Computed values

A Zr dopant on an Y site adjacent to a Ge dopant on an Y site (ZrY–GeY) in cubic yttria was studied in PBE0 (remark: some electrons of Ge_Y(-2) may be the host's own), where its binding energy of the complex (energy released on pairing) for (Ge_Y–Zr_Y)^{-2} formed from Ge_Y^{-2} + Zr_Y^{0} equals 0.98 eV.

The As vacancy adjacent to an O dopant on an As site (VAs–OAs) in zinc blende gallium(III) arsenide was studied in r2SCAN meta-GGA (remark: O_As–v_As(-2) can rearrange into a lower defect; the host may rearrange around O_As–v_As(-2); O_As–v_As can rearrange into a lower defect; the host may rearrange around O_As(-1); v_As can rearrange into a lower defect), where its binding energy of the complex (energy released on pairing) for (O_As–V_As)^{-2} formed from O_As^{-1} + V_As^{-1} equals 0.72 eV.

Mg on In's site next to Ti on In's site in bixbyite In2O3 (Ia-3) was studied in HSE06 hybrid DFT, where its binding energy of the complex (energy released on pairing) for (Mg_In–Ti_In)^{+1} formed from Mg_In^{0} + Ti_In^{+1} equals 0.12 eV and its binding energy of the complex (energy released on pairing) for (Mg_In–Ti_In)^{0} formed from Mg_In^{-1} + Ti_In^{+1} equals 0.43 eV.

Si on Al's site next to Si on Al's site in rhombohedral LaAlO3 (R-3c) was studied in r2SCAN meta-GGA, where its binding energy of the complex (energy released on pairing) for (Si_Al–Si_Al)^{+2} formed from Si_Al^{+1} + Si_Al^{+1} equals -0.22 eV.

Within PBE0, a Ti dopant on a Zr site adjacent to a N dopant on an O site (TiZr–NO) in monoclinic zirconium dioxide (P21/c, monoclinic) (remark: N_O–Ti_Zr(+7) may not be converged; the host may rearrange around Ti_Zr(+2)) is found to have a binding energy of the complex (energy released on pairing) for (N_O–Ti_Zr)^{+7} formed from N_O^{+5} + Ti_Zr^{+2} of 0.96 eV.

A P dopant on a Si site adjacent to a F dopant on an O site (PSi–FO) in alpha-quartz silicon dioxide was studied in PBE0, where its binding energy of the complex (energy released on pairing) for (F_O–P_Si)^{0} formed from F_O^{-1} + P_Si^{+1} equals 3.05 eV.

Within HSE06 hybrid DFT, a La dopant on an Al site adjacent to a C dopant on an Al site (LaAl–CAl) in alpha-aluminum oxide (R-3c, rhombohedral) (remark: C_Al–La_Al(-5) can rearrange into a lower defect; C_Al–La_Al(-5) has rearranged away from the named sites; the host may rearrange around C_Al–La_Al(-5); C_Al–La_Al(-5) may not be converged; the host may rearrange around C_Al(-3)) is found to have a binding energy of the complex (energy released on pairing) for n-type limit, EF = Ec of 3.89 eV.

Within PBE0, a N antisite on the O site adjacent to a B dopant on a Si site (NO–BSi) in sinoite (disilicon dinitride oxide) is found to have a binding energy of the complex (energy released on pairing) for (B_Si–N_O)^{+2} formed from B_Si^{+1} + N_O^{+1} of 1.86 eV, a binding energy of the complex (energy released on pairing) for (B_Si–N_O)^{+1} formed from B_Si^{0} + N_O^{+1} of 1.71 eV, a binding energy of the complex (energy released on pairing) for (B_Si–N_O)^{0} formed from B_Si^{0} + N_O^{0} of 1.11 eV, a binding energy of the complex (energy released on pairing) for (B_Si–N_O)^{-1} formed from B_Si^{-1} + N_O^{0} of 0.34 eV and a binding energy of the complex (energy released on pairing) for (B_Si–N_O)^{-2} formed from B_Si^{-1} + N_O^{-1} of -1.28 eV.

Within r2SCAN meta-GGA, a F dopant on an O site adjacent to a Ca dopant on a Ga site (FO–CaGa) in beta-gallium(III) oxide (C2/m, monoclinic) is found to have a binding energy of the complex (energy released on pairing) for (Ca_Ga–F_O)^{+1} formed from Ca_Ga^{0} + F_O^{+1} of 0.55 eV and a binding energy of the complex (energy released on pairing) for (Ca_Ga–F_O)^{0} formed from Ca_Ga^{-1} + F_O^{+1} of 0.84 eV.

The Al vacancy adjacent to a Be dopant on an Al site (VAl–BeAl) in zinc blende aluminum arsenide (F-43m, cubic) was studied in HSE06 hybrid DFT (remark: Be_Al–v_Al can rearrange into a lower defect; v_Al can rearrange into a lower defect), where its binding energy of the complex (energy released on pairing) for (Be_Al–V_Al)^{-2} formed from Be_Al^{-1} + V_Al^{-1} equals -0.17 eV, its binding energy of the complex (energy released on pairing) for (Be_Al–V_Al)^{-3} formed from Be_Al^{-1} + V_Al^{-2} equals -0.44 eV and its binding energy of the complex (energy released on pairing) for (Be_Al–V_Al)^{-4} formed from Be_Al^{-1} + V_Al^{-3} equals -1.12 eV.

Within HSE06 hybrid DFT, a Zn dopant on a Ga site adjacent to a Sn dopant on an In site (ZnGa–SnIn) in CuAu-I ordered In0.5Ga0.5As (ordered alloy structure) is found to have a binding energy of the complex (energy released on pairing) for (Sn_In–Zn_Ga)^{0} formed from Sn_In^{+1} + Zn_Ga^{-1} of 0.28 eV.

Within HSE06 hybrid DFT, Ti on Al's site next to Y on Al's site in wurtzite AlN (P63mc) is found to have a binding energy of the complex (energy released on pairing) for p-type limit, EF = Ev of 0.01 eV, a binding energy of the complex (energy released on pairing) for EF = Ev + Eg/2 of 0.12 eV, a binding energy of the complex (energy released on pairing) for n-type limit, EF = Ec of 0.22 eV and a binding energy of the complex (energy released on pairing) for neutral defects of 0.14 eV.

Within r2SCAN meta-GGA, a S dopant on an O site adjacent to a Mg dopant on a Zn site (SO–MgZn) in zincite (zinc(II) oxide) is found to have a binding energy of the complex (energy released on pairing) for (Mg_Zn–S_O)^{0} formed from Mg_Zn^{0} + S_O^{0} of -0.32 eV.

A Li dopant on a Ga site adjacent to a Ca dopant on a Ga site (LiGa–CaGa) in alpha-gallium(III) nitride was studied in r2SCAN meta-GGA (remark: the host may rearrange around Ca_Ga–Li_Ga(0)), where its binding energy of the complex (energy released on pairing) for (Ca_Ga–Li_Ga)^{0} formed from Ca_Ga^{0} + Li_Ga^{0} equals 0.98 eV.

A F interstitial defect adjacent to a Li dopant on a Zn site (F_i–Li_Zn) in IGZO (InGaZnO4) (P2/m, monoclinic) (ordered alloy structure) was studied in HSE06 hybrid DFT (remark: Li_Zn–F_i can rearrange into a lower defect; F_i(+1) can rearrange into a lower defect; F_i can rearrange into a lower defect), where its binding energy of the complex (energy released on pairing) for (Li_Zn–F_i)^{+1} formed from Li_Zn^{0} + F_i^{+1} equals 0.47 eV.

The C self-interstitial adjacent to a substitutional Sn impurity (C_i–Sn_C) in diamond (carbon) was studied in HSE06 hybrid DFT (remark: Sn_C–C_i(-2) may not be converged), where its binding energy of the complex (energy released on pairing) for n-type limit, EF = Ec equals 3.34 eV.